First-principles data

| Compound | Theory | Remark | ε(0) |
|---|---|---|---|
| amorphous GeSeS (atomic ratio Ge:Se:S = 26:61:13) | DFT-r2SCAN | a learned potential made the glass | 7.664 |
| amorphous Si20.3Zn12.5P4.1O63.2 | DFT-r2SCAN | a learned potential made the glass | 5.704 |
| amorphous SiNO (atomic ratio Si:N:O = 82:12:6, density 2.374 g/cm³) | DFT-r2SCAN | a learned potential made the glass | 17.268 |
| amorphous Si25.7Sr11.2Al6O28N29.1 | DFT-r2SCAN | a learned potential made the glass | 10.179 |
| amorphous Si17.9B13.7P3.5O65 | DFT-r2SCAN | a learned potential made the glass | 3.82 |
| amorphous Si25.8B6.4Al3.4Ba2.3O49.1N13 | DFT-r2SCAN | a learned potential made the glass | 5.547 |
| amorphous Zr18.8Ti8.6Hf4Nb1.7O66.9 | DFT-r2SCAN | a learned potential made the glass | 24.721 |
| amorphous GeAsSe (atomic ratio Ge:As:Se = 25:10:65) | DFT-r2SCAN | a learned potential made the glass | 8.566 |
| amorphous Ti69Nb20Si6La5 oxide | DFT-r2SCAN | a learned potential made the glass | 26.928 |
| amorphous Si53Zr23Ca18Y6 oxynitride with 17% N | DFT-r2SCAN | a learned potential made the glass | 10.793 |
| amorphous Al19Si13.5Zr4O63.5 | DFT-r2SCAN | a learned potential made the glass | 8.234 |
| amorphous Ti56Zr44 oxide | DFT-r2SCAN | a learned potential made the glass | 28.199 |
| amorphous 22.3Y2O3–37.8TiO2–27SiO2–12.8Ta2O5 (mol%) | DFT-r2SCAN | a learned potential made the glass | 17.358 |
| amorphous Zr11.9La4.4Te17.7O65.9 | DFT-r2SCAN | a learned potential made the glass | 18.476 |
| amorphous In32.2Ga3.5Si3.5O60.7 | DFT-r2SCAN | a learned potential made the glass | 15.388 |
| amorphous Ta22.3Zn5.5W2.7O69.5 | DFT-r2SCAN | a learned potential made the glass | 16.632 |